{"compound": "C11H10Cl4N2Pd", "space_group": "P-1", "method": "r²SCAN+rVV10", "effective hole mass m_h parallel to [10−1] [m_0]": 3.1, "effective mass of holes at an angle of 7° to [1−11] [m_0]": 28}
{"compound": "C28H28N2NiO2S4", "space_group": "No. 2", "method": "r²SCAN+rVV10", "m_h at 3° to [100] [m_0]": 15}